Computed values

crystal & symmetry & case & functional & remark & calculated band gap [eV] \\
\hline
K3InF4 & Pmn21 & - & HSE06 & - & 4.17 \\
rhombohedral Zn3Ca2S4Te & R3m, #160 & - & HISS & - & 1.32 \\
tetragonal ZnNdSbO & P4/nmm, #129 & - & r2SCAN & 4f levels left out & 0.46 \\
trigonal Cu2BiBS4 & P3121, #152 & - & HSE06 & - & 1.36 \\
Ba2LuSbO6 & Fm-3m & - & r2SCAN0 & - & 6.99 \\
trigonal Cu3CsSSe & P3m1, #156 & - & r2SCAN & - & 1.72 \\
rhombohedral Al3InN3As & R3m, #160 & (0001) in-plane biaxial strain of +1.5%, no out-of-plane cell relaxation & HSE06 & - & 0.00 \\
W2ReC3 & P63/mmc & - & r2SCAN & - & 0.00 \\
tetragonal WCr3Sb8 & P422, #89 & -1.2% biaxial strain parallel to (110) & PBEsol & - & 0.00 \\
monoclinic Zn3GeF8 & Cm, #8 & - & HSE06 & - & 5.53 \\
triclinic NpLi2NaBr8 & P-1, #2 & - & r2SCAN+U & - & 0.46 \\
Cs2SrCd2S4 & C2/m & - & HSE06 & - & 2.96 \\
triclinic C4H8Cl2N8Zn & P-1, #2 & - & r2SCAN+rVV10 & - & 4.88 \\
monoclinic SnP2O7 (tin(IV) pyrophosphate) & P21/c, #14 & - & r2SCAN & - & 4.97 \\
trigonal AmNaPO4 & P3m1, #156 & - & HSE06 & - & 1.68 \\
orthorhombic ordered GeSe0.5Te0.5 & Pmc21, #26 & - & HSE12 & - & 1.22 \\
monoclinic ordered Zr0.5Ti0.5SnSSe3 & Cm, #8 & - & rVV10 & - & 0.19 \\
hexagonal PuGe2 & P6/mmm, #191 & - & rMS-RPBEl & not the ground state & 0.00 \\
monoclinic CsAsTe2 & C2/c, #15 & - & HSE06 & - & 1.18 \\
tetragonal Cs8Ta6O19 (cesium hexatantalate) & I4/m, #87 & - & HSE06 & - & 5.03 \\
Ca2AgO6I & R3 & +3% uniaxial strain along [1-100] & evGW0@r2SCAN & - & 3.65 \\
hexagonal Y4GeN3 & P63/mmc, #194 & - & r2SCAN & - & 0.00 \\
monoclinic ordered CdI1.5Cl1.5 & C2, #5 & +2% biaxial strain parallel to (001) & r2SCAN & - & 2.57 \\
tetragonal Al3Pd2Co(101) & P4/mmm, #123 & 11.1 Å thick & HSE06 & - & 0.00 \\
cubic SnTiBa2O6 & Fm-3m, #225 & - & mTASK & - & 4.05 \\
trigonal Ga2MnTi3C2 & P3m1, #156 & - & r2SCAN & - & 0.00 \\
K2MnP4O12 & Cc & - & r2SCAN+U & - & 4.37 \\
Y6GeSi2Se3 & C2/m & - & HSE06 & - & 0.00 \\
orthorhombic Ga4ZnCo & Ibam, #72 & - & r2SCAN & - & 0.00 \\
monoclinic MoBaTl2Br8 & P2/m, #10 & - & r2SCAN+U+rVV10 & - & 0.00 \\
monoclinic V2CoTe6 & C2/m, #12 & - & HSE06 & - & 0.00 \\
InAl6Sb7 & R3m & - & HSE06 & - & 1.44 \\